DFT results

Within GW (G0W0@r²SCAN), titanium fluoride (TiF3) (Cmmm) is found to have a VBM quasiparticle weight Z of 0.63 and a Z(CBM) of 0.67.
Within GW (G0W0@r²SCAN), lanthanum bismuth oxide (La3BiO3) (C2/m) is found to have a VBM quasiparticle weight Z of 0.76 and a Z(CBM) of 0.76.
lanthanum magnesium aluminum sulfide (La3MgAlS7) (P63) was studied in GW (G0W0@r²SCAN), where its VBM quasiparticle weight Z equals 0.77 and its Z(CBM) equals 0.78.
Within GW (G0W0@HSE06), silver copper indium selenide (AgCuIn2Se4) (I-4) is found to have a VBM quasiparticle weight Z of 0.74 and a Z(CBM) of 0.78.
Within GW (G0W0@HSE06), Ca2CuO2F2 (I4/mmm) is found to have a VBM quasiparticle weight Z of 0.77 and a Z(CBM) of 0.74.
Within GW (G0W0@r²SCAN), AgBiSeS (P63mc) is found to have a VBM quasiparticle weight Z of 0.75 and a Z(CBM) of 0.78.
Within GW (G0W0@HSE06), palladium gallium chromium oxide (PdGaCrO6) (P42nm) is found to have a VBM quasiparticle weight Z of 0.70 and a Z(CBM) of 0.69.
Within GW (G0W0@r²SCAN), Cu2ZnSiSe3S (Cm) is found to have a VBM quasiparticle weight Z of 0.72 and a Z(CBM) of 0.79.